## CdZnGa4O8 (space group C2/m, No. 12)
PBE results
cell volume: 317.6 Å³
number of formula units Z: 2

## Nb2V2C3 (space group C2/m, No. 12)
r2SCAN results
conventional cell volume: 159.6 Å³
number of formula units Z: 2

## NaLa12Sn2VO24 (space group P1)
r2SCAN results
cell volume (40 atoms): 688.4 Å³

## Mo2GeSi3 (space group C2, No. 5)
PBEsol results
cell volume V: 163.6 Å³
number of formula units Z: 2
volume per atom: 13.63 Å³

## Pb3SiO8 (space group P3_221, No. 154)
r2SCAN results
unit cell volume (Z = 3): 450.7 Å³

## C6H4F2O (space group P2_12_12_1, No. 19)
r²SCAN+rVV10 results
cell volume V (52 atoms): 502.8 Å³

## RuAg2CuO4 (space group P2/m, No. 10)
r2SCAN results
volume of the unit cell (8 atoms): 100.9 Å³

## TaNbP2 (space group P3m1)
r2SCAN results
volume of the unit cell (8 atoms): 157.8 Å³